[HSEsol] Cu2Zn3O5 [R3m, #160]: unit cell volume (hexagonal axes) = 339.9 Å³, number of atoms in the cell = 30, volume per atom = 11.33 Å³
[PET-OMat-S (machine-learned potential)] RuNiAl3 [I4mm, #107]: conventional cell volume (Z = 2) = 133.3 Å³, volume per atom = 13.33 Å³